DFT results

At the r2SCAN+rVV10 level, BaZnOTe (Cmcm) shows a mean electron mass of 0.36 m_e.
According to r2SCAN + SOC, positive charge carriers (holes) in ordered Na0.25Li0.75NH2 (I-4) (remark: The holes are so heavy that they may hop rather than move in bands, which the calculation assumes) has a Seebeck coefficient at 900 K (doping 1e+18 per cm³) of 883 μV/K, a Seebeck coefficient at 900 K (doping 1e+19 per cm³) of 684 μV/K, a Seebeck coefficient at 900 K (doping 1e+20 per cm³) of 486 μV/K and a Seebeck coefficient at 900 K (doping 1e+21 per cm³) of 286 μV/K.
At the r2SCAN+U+rVV10 level, GaV3O9 (Cc) shows a volume of 14 Å³/atom.
According to DFT (PBEsol), Sn2Ge2S3Se (Cm) (+1% biaxial strain in the (001) plane) has a strain normal to the (001) plane of -0.647 %.